Computed values

1. Co1 Ni1 Se2 [P-4m2]: r²SCAN density ρ 5.94 g/cm³, energy above the convex hull of competing phases 62 meV/atom, cohesive energy of the solid 3.88 eV per atom, electronic density of states at the Fermi level N(EF) 0.53 per eV per atom
2. Cs3 F5 Mn1 [P6₃/mcm]: r2SCAN+U density ρ 4.74 g/cm³, energy above the convex hull of competing phases 144 meV/atom
3. KNaO [P-1]: r²SCAN density ρ 2.36 g/cm³, cohesive energy of the solid 2.81 eV per atom
4. LiNi2ZnH6 [R3]: r²SCAN density ρ 4.73 g/cm³, cohesive energy of the solid 2.71 eV per atom, electronic density of states at the Fermi level N(EF) 0.148 per eV per atom
5. HoCuAgIn [F-43m]: r²SCAN density ρ 9.73 g/cm³, energy above the convex hull of competing phases 46 meV/atom, electronic density of states at the Fermi level N(EF) 0.33 per eV per atom
6. spinel MgTi₂O₄: r²SCAN density ρ 4.01 g/cm³ [experimental value: density 4.05 g/cm³ (spinel, pycnometry)]
7. Nb1 Sn2 [Fddd]: r2SCAN+rVV10 density ρ 8.21 g/cm³, energy above the convex hull of competing phases -24 meV/atom, cohesive energy of the solid 4.73 eV per atom, electronic density of states at the Fermi level N(EF) 0.53 per eV per atom [experimental value: density 8.08 g/cm³]
8. Cu2 Lu1 [P6/mmm]: GGA-PBE density ρ 9.54 g/cm³, energy above the convex hull of competing phases 25 meV/atom, cohesive energy of the solid 3.99 eV per atom, electronic density of states at the Fermi level N(EF) 0.49 per eV per atom